Calculated properties

PET-OMat-S (machine-learned potential) run on orthorhombic ZnSiN2 (space group Pna21) finished: unit cell volume = 169.2 Å³, number of formula units Z = 4